Computed values

Nb12IrPt3 (space group Pmmm) by DFT-r2SCAN -> dip position in the reflection spectrum 580 nm, R at the reflectance dip 64 %
CaSbZr (space group I4/mmm) by r2SCAN+rVV10 -> dip position in the reflection spectrum 600 nm, R at the reflectance dip 33 %
Pt2SnSr5 (space group I4/mcm) by DFT-r2SCAN -> dip position in the reflection spectrum 430 nm, R at the reflectance dip 35 %
BaCuLaSi3 (space group Fmmm) by DFT-r2SCAN -> dip position in the reflection spectrum 660 nm, R at the reflectance dip 40 %
Ba2In3MgPt2 (space group Cm) by DFT-r2SCAN -> dip position in the reflection spectrum 520 nm, R at the reflectance dip 47 %
Al2Ga2Mg3 (space group Immm) by DFT-r2SCAN -> dip position in the reflection spectrum 430 nm, R at the reflectance dip 79 %
AsSc3Se2 (space group C2/m) by DFT-r2SCAN -> dip position in the reflection spectrum 650 nm, R at the reflectance dip 14 %
Ge2Mg4PdRh (space group P-6m2) by DFT-r2SCAN -> dip position in the reflection spectrum 390 nm, R at the reflectance dip 42 %
AlAuBaGe2 (space group I4mm) by DFT-r2SCAN -> dip position in the reflection spectrum 410 nm, R at the reflectance dip 46 %
Ag2LaY (space group P4/mmm) by DFT-r2SCAN -> dip position in the reflection spectrum 510 nm, R at the reflectance dip 38 %
AgInLiSc (space group F-43m) by DFT-r2SCAN -> dip position in the reflection spectrum 470 nm, R at the reflectance dip 40 %
Ag2Al3Ba2 (space group C2/m) by DFT-r2SCAN -> dip position in the reflection spectrum 440 nm, R at the reflectance dip 38 %
MgCu2-type SrAl2 (space group Fd-3m) by DFT-r2SCAN -> dip position in the reflection spectrum 520 nm, R at the reflectance dip 51 %
GeHfRhRu (space group I-4m2) by DFT-r2SCAN -> dip position in the reflection spectrum 700 nm, R at the reflectance dip 44 %
CaPdZnSn2 (space group I-4m2) by DFT-r2SCAN -> dip position in the reflection spectrum 630 nm, R at the reflectance dip 42 %
SrCaPt2Zn2 (space group P-3m1) by DFT-r2SCAN -> dip position in the reflection spectrum 390 nm, R at the reflectance dip 43 %
In3SbTe2 (space group P-3m1) by r2SCAN+rVV10 -> dip position in the reflection spectrum 410 nm, R at the reflectance dip 55 %
Ir2Si (space group Fm-3m) by DFT-r2SCAN -> dip position in the reflection spectrum 440 nm, R at the reflectance dip 36 %
La3Pd8Zn (space group R3m) by DFT-r2SCAN -> dip position in the reflection spectrum 610 nm, R at the reflectance dip 49 %
InPt4Tb (space group F-43m) by DFT-r2SCAN -> dip position in the reflection spectrum 700 nm, R at the reflectance dip 53 %
MAB phase AlB2Mo2 by DFT-r2SCAN -> dip position in the reflection spectrum 600 nm, R at the reflectance dip 42 %
BaPd12Si6 (space group R-3m) by DFT-r2SCAN -> dip position in the reflection spectrum 630 nm, R at the reflectance dip 48 %
C4OSc8 (space group R-3m) by DFT-r2SCAN -> dip position in the reflection spectrum 390 nm, R at the reflectance dip 26 %
CaGaGeZn2 (space group Imm2) by DFT-r2SCAN -> dip position in the reflection spectrum 740 nm, R at the reflectance dip 46 %